Calculated properties

Ba$_2$SbSe$_3$ (space group Immm) by r²SCAN+rVV10 → unscreened Drude plasma energy 2.56 eV, minimum unscreened ħω_p over polarizations 0.25 eV, lowest plasmon frequency 1.40 eV, width of the transparent region above the plasmon frequency 1.73 eV, solar absorptance of an opaque sample 62 %, daylight transmittance of a 10 nm film 74 %
AlAu$_6$Zr (space group C2/m) by r2SCAN → shortest Au–Al bond length 2.68 Å, shortest Zr–Au bond length 2.83 Å
CsOsF$_6$ (cesium hexafluoroosmate(V)) (space group R-3m), fixed FrOsF$_6$ cell by PBEsol → softest optical mode frequency at q = 0 (negative if unstable) 10.15 cm^-1
AlPt$_4$Sc$_2$Si (space group Amm2) by r2SCAN → stiffness matrix element C$_{11}$ 369 GPa, stiffness matrix element C$_{12}$ 139 GPa, stiffness matrix element C$_{13}$ 98.6 GPa, stiffness matrix element C$_{22}$ 211 GPa, stiffness matrix element C$_{23}$ 160 GPa, stiffness matrix element C$_{33}$ 226 GPa